crystal & space group & theory & result \\
\hline
Na5BrI4 & I4/mmm & r2SCAN & frequency of the lowest Γ-point optical mode (negative values denote imaginary frequencies) 27.81 cm⁻¹; ⟨ε$_{∞}$⟩ 3.072; zero-frequency electronic refractive index (directional average) 1.753; birefringence Δn (n$_{e}$ − n$_{o}$) -0.005 \\
Pd$_{3}$In & No. 221 & PBEsol & frequency of the lowest Γ-point optical mode (negative values denote imaginary frequencies) 125.2 cm⁻¹; λ$_{ep}$ 0.251; electron mean free path at room temperature 11.48 nm \\